DFT results

In₂Ti₂O₇ [No. 12], O vacancy (V(O)), growth environment most conducive to this defect, lattice site 2c (0, 0, 0.5); r²SCAN with HSE06 band edges (remark: further charges may be stable); ΔEf(q = +2) with the Fermi energy at the VBM: -4.51 eV; ΔEf(q = +1) with the Fermi energy at the VBM: -0.68 eV; ΔEf(q = 0) with the Fermi energy at the VBM: 2.93 eV
Sc₄Sb₂AsTe [No. 10]; DFT-r2SCAN; unscreened free-electron (Drude) plasma energy: 3.44 eV; smallest principal value of unscreened ħω_p: 3.37 eV; ħω of the lowest plasmon: 16.31 eV; total solar absorptance of an opaque surface: 59 %; visible transmittance T_vis at a film thickness of 10 nm: 36 %; spectral width of the hyperbolic regime: 0.00 eV
Na2CaZrSi2O7F2 [P21/c], F vacancy, site 4e at 0.13 0.61 0.52; r²SCAN with HSE06 band edges (remark: further charges may be stable); emission linewidth at room temperature for hole capture by the 0 charge state: 0.69 eV
Ti₂TaB₄ [No. 71]; DFT-r2SCAN; real part of the relative permittivity at 633 nm: 3.3; imaginary part of the dielectric constant at a wavelength of 633 nm: 22
InP, (110) film, about 10 Å thick, with N for the outermost P; DFT-PBEsol; E_vac − E_CBM: 4.67 eV
Be3Hg2ZnTe6 [P3m1]; DFT-HSE06; calculated VBM–CBM gap: 1.07 eV
LaP (100) (Fm-3m)/SiS₂ (010) (Ibam); r²SCAN+rVV10; interface separation energy: 0.275 J/m2; shortest distance across the interface: 3.28 Å; interfacial dipole: 0.0991 eV
Cu(001) on HfO2(111) (baddeleyite structure); r²SCAN+rVV10 (remark: this method failed a lab check: a work of adhesion's change between two substrates); work of interfacial separation per unit area: 1.05 J/m2; work of adhesion (capped at twice the metal surface energy): 1.05 J/m2; wetting angle: 119 degrees
TiCr₂AlC₂ [No. 194], at 5 GPa; DFT-HSE06; calculated VBM–CBM gap: 0.00 eV
ScSeS [No. 2]; SevenNet-l3i5 (machine-learned potential); bulk modulus B0: 40 GPa
BaBe₂As₂ [No. 140]; r²SCAN+rVV10; calculated VBM–CBM gap: 1.25 eV
K₂HoF₅ [No. 62]; r²SCAN0; volume per atom: 15.6 Å³ per atom
HoBi₂O₄Br [No. 123], electron carriers; DFT-HSE06; maximum power factor per unit relaxation time (PF/τ) at room temperature: 2.3 ×10¹⁰ W/(m K² s); maximum power factor per unit relaxation time (PF/τ) at 600 K: 6.4 ×10¹⁰ W/(m K² s); maximum power factor per unit relaxation time (PF/τ) at 900 K: 12 ×10¹⁰ W/(m K² s)
Ba₅TbTe₃ [No. 129]; DFT-r2SCAN; volume per atom: 49.0 Å³ per atom
HgSn₃SbP [No. 11]; r²SCAN+rVV10; unscreened free-electron (Drude) plasma energy: 3.70 eV; smallest principal value of unscreened ħω_p: 3.08 eV; ħω of the lowest plasmon: 13.77 eV; plasmonic FOM (−Re ε/Im ε) at 633 nm: 0.20; total solar absorptance of an opaque surface: 35 %; visible transmittance T_vis at a film thickness of 10 nm: 13 %
HgBeSe₂ [No. 33]; DFT-r2SCAN; elastic tensor component C44: 25.3 GPa; elastic tensor component C55: 23.6 GPa; elastic tensor component C66: 28.7 GPa
KMn₆(P₃O₁₀)(P₂O₇)₂ [No. 11]; DFT-HSE06; maximum absolute local magnetic moment on Mn (atomic-sphere integration): 4.28 μ_B
R-3 NaBiO3(0001) on P42/mnm SnO2(101); r²SCAN+rVV10; interface separation energy: 0.498 J/m2; shortest distance across the interface: 2.26 Å; interfacial dipole: -1.16 eV
Rb₃RuCl₇ [No. 127]; r²SCAN+rVV10; energy above the convex hull: 46 meV atom⁻¹; cohesive energy of the solid: 3.33 eV per atom; calculated density: 3.17 g cm⁻³
Sc3AsTe2 [C2/m]; DFT-PBEsol; bulk modulus B0: 75 GPa
SrCF [C2/m]; WC; average electron effective mass: 0.82 m_e
NdRu₄P₁₂ [No. 204]; DFT-r2SCAN; unscreened plasma frequency: 1.57 eV; Fermi-surface rms average of vF: 2.21 ×10⁵ m/s; resistivity–mean free path product (ρλ): 52.4 ×10⁻¹⁶ Ω m²
ZrTiTe₄ [No. 10], uniaxial strain ∥ [001]: -3%; BEEF-vdW (remark: doubtful); DOS near EF (about ±0.2 eV): 0.380 states/eV per atom
BaPdO3 [P63mc]; r²SCAN + spin-orbit coupling; intrinsic carrier concentration ni at T = 900 K: 1.2e+16 cm⁻³
Ba₂LaAg₅S₆ [No. 12], S vacancy (V(S)), Wyckoff site 4i, x = 0.41, y = 0, z = 0.26; DFT-HSE06 (remark: further charges may be stable; From another starting structure this defect rearranged the whole cell, so a lower form exists, its energies are upper limits, and its levels may be wrong); (+2/0) CTL above the VBM: 0.87 eV; (+2/0) CTL below the CBM: 1.38 eV
Cd (0001) (P6₃/mmc)/ZnSb₂O₆ (101) (P4₂/mnm); r²SCAN+rVV10 (remark: this method failed a lab check: work of separation); interface separation energy: 1.29 J/m2
NaCl-type SnSe; HSE06 + spin-orbit coupling; intrinsic Seebeck coefficient at room temperature with DOS scattering: -36 uV/K; intrinsic Seebeck coefficient at 600 K with DOS scattering: -1 uV/K; intrinsic Seebeck coefficient at 900 K with DOS scattering: 6 uV/K
MgIr₄ZnGa₂ [No. 123]; DFT-r2SCAN; unscreened free-electron (Drude) plasma energy: 6.67 eV; smallest principal value of unscreened ħω_p: 6.53 eV; ħω of the lowest plasmon: 19.98 eV; total solar absorptance of an opaque surface: 40 %; visible transmittance T_vis at a film thickness of 10 nm: 33 %; spectral width of the hyperbolic regime: 0.00 eV
TaW₂B₄ [No. 71]; DFT-r2SCAN; bulk modulus B0: 345 GPa
LaAg [No. 62]; DFT-r2SCAN; unscreened free-electron (Drude) plasma energy: 2.48 eV; smallest principal value of unscreened ħω_p: 2.24 eV; ħω of the lowest plasmon: 4.99 eV; width of the transparency window above the plasmon: 0.00 eV; plasmonic FOM (−Re ε/Im ε) at 633 nm: 0.71; total solar absorptance of an opaque surface: 38 %
MnCoIrSn [F-43m]; DFT-r2SCAN; DOS(EF): 0.29 per eV per atom
RuIr₆Cu [No. 123]; DFT-r2SCAN; density of states at the Fermi level with spin-orbit coupling: 1.01 per eV per atom; atomisation energy per atom including spin-orbit effects: 6.01 eV per atom